MgGeB2O6 in C2/c, at 300 K / DFT (r2SCAN) / cubic forces at classical thermal displacements percent of harmonic: 11 / four phonon percent of heat carrying phonons scattering: 3 / tunnelling percent of conductivity: 4
orthorhombic GaSeY$_2$ in Cmcm, #63 / DFT (r2SCAN) / bulk modulus: 78 GPa